DFT results

tetragonal thallium monoselenide was studied in DFT-LDA, where its volume of the conventional unit cell equals 415.7 Å³ and its number of formula units Z equals 8. Within r2SCAN+U, BiNiO(AsO4) in P-1, #2 is found to have a conventional cell volume of 209.1 Å³, a number of atoms in the cell of 16 and a volume per atom of 13.07 Å³. Within HSEsol, Lu2MgS4 thiospinel is found to have a volume of the unit cell of 1292 Å³ and a number of formula units Z of 8. Cd4Mg3HgS4Se4 in P3m1, #156 was studied in GGA-PBEsol, where its conventional cell volume equals 411.8 Å³ and its number of formula units Z equals 1. Within r²SCAN, KV3O7 in C2/m, #12 is found to have a volume of the conventional unit cell of 566.7 Å³ and a number of formula units Z of 4. Within PET-OMat-S (machine-learned potential), TaF3Cl in Pm-3m, #221 is found to have a unit-cell volume of 68.40 Å³ and a number of atoms in the cell of 5. Within r²SCAN, NbV5O15 in Cm, #8 is found to have a conventional cell volume (Z = 2) of 549.4 Å³. Within MACE-MPA-0 (machine-learned potential), CaC2-type lanthanum dicarbide is found to have a cell volume V of 103.0 Å³, a number of formula units Z of 2 and a volume per atom of 17.17 Å³. Rb2AgFeF6 in I4/mmm, #139 was studied in PBE+U, where its unit cell volume (Z = 2) equals 342.8 Å³ and its volume per atom equals 17.14 Å³. Ba3Cd2As4 in C2/m was studied in CHGNet 0.3.0+D3(BJ) (machine-learned potential), where its volume of the unit cell (Z = 2) equals 524.5 Å³. HfAuCu4 in F-43m, #216 was studied in PET-MAD-S 1.6 (machine-learned potential), where its cell volume equals 324.4 Å³ and its number of atoms in the cell equals 24. Within PET-OMat-S (machine-learned potential), ordered ZnS0.125Se0.875 in P3m1, #156 is found to have a unit cell volume of 371.3 Å³, a number of atoms in the cell of 16 and a volume per atom of 23.21 Å³.